Simulation summary

Formula; Symmetry; Theory; Remark; Result
SrPt2ZnGa; #119; DFT-LDA; -; unit-cell volume (Z = 2) 189.1 Å³
HfPd2Mn; I4/mmm; DFT (PBEsol); -; unit-cell volume (8 atoms) 123.4 Å³
CaAlSi; #63; optB86b-vdW; -; "unit-cell volume 247.8 Å³; number of formula units Z 4; volume per atom 20.65 Å³"
PtSiCSn; #25; DFT (PBEsol); -; unit-cell volume (Z = 2) 135.4 Å³
2H-tungsten diselenide; -; r²SCAN+rVV10; -; unit-cell volume (Z = 2) 124.0 Å³
SrTi(BO3)2; #176; r2SCAN meta-GGA; -; "unit-cell volume 226.8 Å³; number of formula units Z 2; volume per atom 11.34 Å³"
Re2Se3Te; #164; PBE+D3(BJ); -; unit-cell volume (12 atoms) 241.1 Å³
Ag3SbTe4; #12; HSE06 hybrid DFT; -; unit-cell volume (16 atoms) 428.5 Å³
In4PSb3; #25; DFT (PBEsol); -; "unit-cell volume 256.9 Å³; number of formula units Z 1"
LiMg9Zr10N20; #82; r2SCAN meta-GGA; -; "unit-cell volume 915.2 Å³; number of atoms in the cell 80"
β-silver molybdate; -; r²SCAN+rVV10; -; "unit-cell volume 789.0 Å³; number of formula units Z 8"
Sr2NF; I41/amd; r2SCAN meta-GGA; -; "unit-cell volume 302.9 Å³; number of atoms in the cell 16"
Pb2SSe; #160; r²SCAN+rVV10; -; "unit-cell volume (hexagonal axes) 340.7 Å³; number of atoms in the cell 12"
Si2H2Cl4; #14; r²SCAN+rVV10; -; unit-cell volume (16 atoms) 361.6 Å³
Mn4Fe3AgO12; #204; PBE+U; -; unit-cell volume (Z = 2) 414.4 Å³
RhAg3Cu4; #10; PET-OMAD-S (machine-learned potential); -; unit-cell volume (8 atoms) 109.8 Å³
Zr6MnRu3Ga2O2; #44; r2SCAN meta-GGA; -; "unit-cell volume (Z = 4) 875.8 Å³; volume per atom 15.64 Å³"
Mg3Cd; #194; r2SCAN meta-GGA; -; "unit-cell volume 170.8 Å³; number of atoms in the cell 8"
V3Nb3Pt2; #25; r²SCAN+D3(BJ)-ATM; -; "unit-cell volume 123.8 Å³; number of formula units Z 1"
CsCuCl2; #140; r²SCAN+rVV10; -; "unit-cell volume (16 atoms) 503.2 Å³; volume per atom 31.45 Å³"
MgTiIrGa; #216; HSE06 hybrid DFT; -; unit-cell volume (16 atoms) 237.2 Å³
CuGa4As3Se2; #119; HSE06 hybrid DFT; -; unit-cell volume (Z = 2) 452.8 Å³
Y6Mg23As; #225; r2SCAN meta-GGA; -; "unit-cell volume 2914 Å³; number of formula units Z 4"
CeCoGeH; #129; DFT-LDA; -; "unit-cell volume 110.8 Å³; number of formula units Z 2"
GaAlN2; P4/nmm; CHGNet 0.3.0 (machine-learned potential); doubtful: it relaxed to a cell whose proportions differ from the given one's by over 8%; "unit-cell volume 75.67 Å³; number of formula units Z 2"
LiYS2; #164; MS2; -; "unit-cell volume 81.84 Å³; number of atoms in the cell 4; volume per atom 20.46 Å³"
Nb2V2Pt; #8; DFT (PBEsol); -; "unit-cell volume (10 atoms) 151.1 Å³; volume per atom 15.11 Å³"
K2LiSbI6; #225; PET-OMat-S (machine-learned potential); -; "unit-cell volume 1716 Å³; number of formula units Z 4"
K2NaI3; Immm; r2SCAN meta-GGA; -; "unit-cell volume 491.4 Å³; number of atoms in the cell 12"
HgZnSeTe; #156; Stillinger-Weber (force field); -; "unit-cell volume 110.8 Å³; number of formula units Z 1"
HfZrTa2Sn2; #42; r²SCAN+D3(BJ)-ATM; -; unit-cell volume (24 atoms) 498.8 Å³
PaC2; I4/mmm; r2SCAN meta-GGA; -; "unit-cell volume 79.98 Å³; number of atoms in the cell 6; volume per atom 13.33 Å³"